Calculated properties

| crystal | symmetry | case | functional | highest principal refractive index n_max (2000 nm) |
|---|---|---|---|---|
| hexagonal In₄Te₃S | No. 186 | gap: HSE06, wavelength: 2000, height: 310 | r²SCAN+rVV10 with the gap of HSE06, with independent particles | 3.27 |